First-principles data

## Sr3Ag2Sn (space group Cmmm, orthorhombic)
r2SCAN results
resistivity times mean free path along worst axis: 42.4 ×10⁻¹⁶ Ω m²

## LiYCoF6 (space group P42nm)
r2SCAN+U results
field gradient Vzz (Co): -9.82 ×10²¹ V/m²
field gradient's asymmetry (Co): 0.13
quadrupole coupling size (Co): 99.8 MHz
highest NQR line (Co): 21.3 MHz